First-principles data

1. Ca4TeSF4 in C2/m: LDA theoretical lowest direct bandgap 1.923 eV
2. SrCaIrZn in R3m: r2SCAN+rVV10 (remark: metallic, and in good metals electrons carry most of the heat) ratio of bulk modulus to shear modulus 2.47, v_l 2.97 km/s, transverse sound velocity 1.52 km/s, average speed of sound 1.71 km/s, Debye temperature θ_D 164 K, minimum lattice thermal conductivity 0.35 W/(m·K)